H6Si2O [P212121, no. 19] by r2SCAN+rVV10 -> unit cell volume (Z = 4) 423.0 Å³, volume per atom 11.75 Å³
KBa [Cmcm, no. 63] by GGA-PBE -> unit cell volume (8 atoms) 553.0 Å³
TiMoN2 [P-3m1, no. 164] by GGA-PBE -> unit cell volume 39.52 Å³, number of atoms in the cell 4
fcc In by LDA -> unit cell volume 98.18 Å³, number of atoms in the cell 4
CaZn2PBr3 [Pm, no. 6] by LDA -> unit cell volume (7 atoms) 178.0 Å³, volume per atom 25.43 Å³
Sn2In2STe4 [P-3m1, no. 164] by rVV10 -> unit cell volume 282.2 Å³, number of formula units Z 1
Sn3Si3N8 [Pm, no. 6] by GGA-PBEsol -> unit cell volume 185.2 Å³, number of atoms in the cell 14
RbMgAgTe2 [I-4m2, no. 119] by LDA -> unit cell volume 291.5 Å³, number of atoms in the cell 10
Ca2Ir [Fm-3m] by PET-OMAD-S (machine-learned potential) -> unit cell volume (12 atoms) 309.7 Å³, volume per atom 25.81 Å³
CoNiSiP [Pmc21] by r²SCAN -> unit cell volume (8 atoms) 92.40 Å³
CaCN2 [R-3m, no. 166] by PET-OMAD-S (machine-learned potential) -> unit cell volume (hexagonal axes, Z = 3) 171.2 Å³
Sc3Se5 [C2/m, no. 12] by r2SCAN+rVV10 -> unit cell volume 768.0 Å³, number of formula units Z 4
trigonal Te by PBE+D3(BJ) -> unit cell volume 96.40 Å³, number of atoms in the cell 3, volume per atom 32.13 Å³
rock-salt TiC by GGA-PBE -> unit cell volume (8 atoms) 81.69 Å³, volume per atom 10.21 Å³
In2Ga4PSb5 [P3m1] by r2SCAN+D4 -> unit cell volume 349.1 Å³, number of atoms in the cell 12
LaLuO3 [P3m1, no. 156] by GGA-PBEsol -> unit cell volume (Z = 1) 70.51 Å³
Cs4Ag2CuCdF12 [Pmmm, no. 47] by r2SCAN+U+rVV10 -> unit cell volume (40 atoms) 673.2 Å³
ScHfPtPd [F-43m, no. 216] by r²SCAN -> unit cell volume 287.3 Å³, number of atoms in the cell 16, volume per atom 17.96 Å³
CaO [P63mc, no. 186] by rigid-ion Morse (force field) -> unit cell volume (Z = 4) 148.2 Å³
Rb2TaTe3O12 [R-3m, no. 166] by r²SCAN -> unit cell volume (hexagonal axes) 824.6 Å³, number of formula units Z 3, volume per atom 15.27 Å³
Ca2CdO3 [Immm, no. 71] by MACE-MPA-0 (machine-learned potential) -> unit cell volume (Z = 2) 166.5 Å³
CuGaSe2 [P42/m] by r²SCAN -> unit cell volume 220.0 Å³, number of formula units Z 2
LiZnP [P4/nmm, no. 129] by r²SCAN -> unit cell volume 95.47 Å³, number of atoms in the cell 6, volume per atom 15.91 Å³
Sr2AgP [R-3m, no. 166] by GGA-PBEsol -> unit cell volume (hexagonal axes, 12 atoms) 380.0 Å³
Ti2Ge [P-62m, no. 189] by rev-vdW-DF2 -> unit cell volume (9 atoms) 145.2 Å³
YGaN2 [P3m1, no. 156] by GGA-PBEsol -> unit cell volume 58.46 Å³, number of formula units Z 1, volume per atom 14.61 Å³
TiNbRh6Ga4 [Cmmm, no. 65] by PET-MAD-S 1.6 (machine-learned potential) -> unit cell volume (24 atoms) 339.5 Å³
CsYO2 [I-42d, no. 122] by r²SCAN -> unit cell volume 378.7 Å³, number of atoms in the cell 16
C8H6I4 [P-1, no. 2] by PET-OMAD-S+D3(BJ) (machine-learned potential) -> unit cell volume (18 atoms) 271.5 Å³
HfTi3Si4 [Pmmm, no. 47] by GGA-PBEsol -> unit cell volume 119.3 Å³, number of formula units Z 1, volume per atom 14.91 Å³
CuAl3 [P4/mmm, no. 123] by r²SCAN -> unit cell volume (Z = 1) 58.22 Å³, volume per atom 14.56 Å³
luzonite-type InGa3P4 by GFN1-xTB (tight binding) -> unit cell volume 185.1 Å³, number of formula units Z 1